r2SCAN+rVV10 gives CaBi₂Se₄ (Cmcm, orthorhombic) an energy offset between the first and second valence bands of 0.04 eV.
DFT-r2SCAN gives La₅Si₃ (P6₃/mcm, hexagonal) a calculated density of 5.36 g/cm³. Measurements on La5Si3 (I4/mcm) find a density of 5.828 g/cm³ (X-ray).
DFT-r2SCAN gives Lu₃RuO₇ (Amm2, orthorhombic) a dω/dP of the highest-frequency phonon of 3.6 cm-1/GPa, a mode Grüneisen parameter γ of the highest optical phonon of 0.61, a lowest mode Grüneisen constant from 50 cm-1 upwards of -4.6 and a volumetric elastic modulus of 141 GPa.
rev-vdW-DF2 predicts that RuRhZnSn (F4̄3m, cubic) has a mean atomic volume of 15.0 Å³/atom.
DFT-PBEsol predicts that a neutral O vacancy defect in SrRuTeO₆ (P312, trigonal) (27-atom host supercell) has a total magnetization of the cell of 6 μ_B and a highest spin magnetic moment among all atomic sites of 1.218 μ_B.
DFT-HSE06 gives chromium(III) fluoride (C2/m, monoclinic) a computed Eg^dir of 5.32 eV.
DFT-HSE06 gives TlHg3Cd3SnAs3Se12 (R3) a computed energy gap of 2.45 eV.
DFT-r2SCAN predicts that brownmillerite barium indate (uniaxial ε_[010] = +2%, ε⊥ = 0) (remark: doubtful) has a direction-averaged hole mass mh (harmonic mean) of 0.763 m₀.
DFT-HSE06 predicts that HgZn2Te3 (Imm2) has a computed energy gap of 1.28 eV.
DFT-HSE06 gives a Ba₂Cu₂O₃(111) slab (C2/m, monoclinic) (terminated by O over Cu, from the bulk band edges) a VBM depth below vacuum of 4.66 eV.
DFT-r2SCAN predicts that LaLuCo₂Si₂ (Imma, orthorhombic) has a formation energy from the elements of -0.66 eV per atom.
DFT-r2SCAN predicts that double perovskite Ba₂ErSbO₆ has an average self-force constant of Ba of 94 N/m, an average self-force constant of Er of 277 N/m, an average self-force constant of Sb of 586 N/m and an average self-force constant of O of 180 N/m.
DFT-r2SCAN gives Tm₆Cu₁₆Al₇ (Fm3̄m, cubic) a D(EF) of 0.45 per eV per atom.
PET-MAD-S 1.6 (machine-learned potential) gives LuCu₄In (F4̄3m, cubic) (+1.2% (001) biaxial strain) a minimum optical phonon frequency ω_min at the Γ point (imaginary modes negative) of 117.1 1/cm.
r2SCAN+rVV10 predicts that C4H14MgN2O10P2 (P21) has an average atomic basin volume of nitrogen from Bader analysis of 12.1 Å^3, an average atomic basin volume of hydrogen from Bader analysis of 4.1 Å^3, an average atomic basin volume of magnesium from Bader analysis of 4.6 Å^3, an average atomic basin volume of carbon from Bader analysis of 6.0 Å^3, an average atomic basin volume of phosphorus from Bader analysis of 3.7 Å^3 and an average atomic basin volume of oxygen from Bader analysis of 16.3 Å^3.
r2SCAN+U predicts that Sr3Mn2VO9 (P2/c) has a computed energy gap of 0.52 eV.
DFT-r2SCAN predicts that Lu₃Cu₄Si₄ (Immm, orthorhombic) has a shear modulus of elasticity of 89.6 GPa, a Young's modulus of 216 GPa, a ν of 0.20, a calculated density of 8.51 g/cm³, a bulk modulus under hydrostatic loading of 122 GPa and a universal elastic anisotropy (AU) of 0.08.
DFT-PBEsol predicts that Li₃H₃I₂ClBr₃ (Cm, monoclinic) has a static dielectric constant κ of 6.2.
DFT-r2SCAN gives Cu₃AmTe₃ (R3̄, rhombohedral) a D(EF) of 0.49 per eV per atom.
r2SCAN+rVV10 gives GaSnOx glass (Ga:Sn = 78:22) (remark: a learned potential made the glass) a mass density (ρ) of 5.609 g/cm³, a Young's modulus of 123.074 GPa, a ⟨CN_cation⟩ of 4.874, an average bond length of 1.940 Å and a per-atom formation energy of -1.928 eV per atom.
DFT-r2SCAN gives La₂Mg₃Ru₂ (C2/m, monoclinic) (remark: elastically unstable) a C46 of -12.4 GPa.
DFT-r2SCAN predicts that a Rb₂PaF₇(101̄) slab (C2/c, monoclinic) has a VBM depth below vacuum of 8.03 eV.
DFT-HSE06 gives Fe₉S₈ (Fm3̄m, cubic) a highest spin magnetic moment among all atomic sites of 3.011 μ_B.
DFT-r2SCAN predicts that an Ag₃SF₂(010) slab (Immm, orthorhombic) (film thickness 4.9 Å) has a D(E) averaged from about 0.2 eV below to about 0.2 eV above EF of 0.244 states/eV per atom.